First-principles data

Compound & Space group & Functional & Result \\
\hline
C14H12ClNO2 & P-1 & r2SCAN+rVV10 & energy above hull 210 meV/atom; cohesive energy 5.11 eV/atom; density 1.48 g/cm³ \\
Bi4Ta2O11 & P-1 & r²SCAN & volume 14.6 Å³/atom \\
Sr2MnTe2F2 & P-4m2 & r2SCAN+rVV10 & largest spin moment on one atom 4.408 μB \\
Sc2Co3Pd & P63/mmc & r²SCAN & magnetisation 0.44 T; spin polarisation at Fermi level -28 % \\